Computed values

SnBr4 [P-43m]
functional: DFT-LDA
cell volume V (Z = 1): 159.1 Å³
volume per atom: 31.83 Å³

Al4BiAsSb2 [R3m]
functional: r2SCAN+D3(BJ)
unit-cell volume (hexagonal axes, Z = 3): 674.0 Å³

Cd2HgS3 [P63mc]
functional: r2SCAN+D4
unit cell volume: 303.9 Å³
number of formula units Z: 2
volume per atom: 25.32 Å³

Cs2VOCl5 [I4mm]
functional: r²SCAN
unit cell volume: 529.2 Å³
number of atoms in the cell: 18
volume per atom: 29.40 Å³

In3Ga2As4Sb [Cm]
functional: PET-OMat-S (machine-learned potential)
unit cell volume: 568.6 Å³
number of formula units Z: 2

Si3C5 [P-43m]
functional: GFN1-xTB (tight binding)
unit-cell volume: 77.22 Å³
number of formula units Z: 1
volume per atom: 9.653 Å³

BaPdIn3 [Cmcm]
functional: r2SCAN+rVV10
volume of the unit cell (20 atoms): 532.8 Å³

CdSnSeTe [P3m1]
functional: PET-OMAD-S (machine-learned potential)
volume of the unit cell: 131.7 Å³
number of atoms in the cell: 4